Calculated properties

When Y2SiO5(10-1) [C2/c]/BaS3(100) [P-42_1m] is calculated with r²SCAN+rVV10, the work per unit area to separate the interface into two free surfaces is 0.69 J/m^2, the smallest cross-interface atomic separation is 2.59 Å and the interface dipole is -0.23 eV.
When Fd-3m ScNi2(111) on P63/mmc BN(0001) is calculated with r²SCAN+rVV10 (remark: this method failed a lab check: work of separation), the work per unit area to separate the interface into two free surfaces is 0.86 J/m^2.
When C(100) [Fd-3m]/TaON(100) [P2_1/c] is calculated with r²SCAN+rVV10, the work per unit area to separate the interface into two free surfaces is 2.77 J/m^2, the smallest cross-interface atomic separation is 1.42 Å and the interface dipole is 0.601 eV.
When HoAuSn(100) [F-43m]/SnO2(110) [P4_2/mnm], fit 3 is calculated with r²SCAN+rVV10, the work per unit area to separate the interface into two free surfaces is 1.92 J/m^2, the smallest cross-interface atomic separation is 2.15 Å and the interface dipole is -1.91 eV.
We ran r²SCAN+rVV10 on Nb3Pt(100) [Pm-3n]/AlN(11-20) [P6_3mc] (remark: this method failed a lab check: work of separation) and found that its work per unit area to separate the interface into two free surfaces is 3.12 J/m^2.
When I4/mmm Bi2O2Se(103) on Fm-3m PbSe(111) is calculated with r²SCAN+rVV10, the work per unit area to separate the interface into two free surfaces is 0.36 J/m^2 and the smallest cross-interface atomic separation is 2.46 Å.
We ran r²SCAN+rVV10 on R-3c CaCO3(10-14) on Pnna SnWO4(010), fit 3 and found that its work per unit area to separate the interface into two free surfaces is 0.280 J/m^2, its smallest cross-interface atomic separation is 2.37 Å and its interface dipole is -0.451 eV.
We ran r²SCAN+rVV10 on WO3(001) [P4/nmm]/In2S3(001) [I4_1/amd] and found that its work per unit area to separate the interface into two free surfaces is 0.331 J/m^2, its smallest cross-interface atomic separation is 2.27 Å and its interface dipole is 0.243 eV.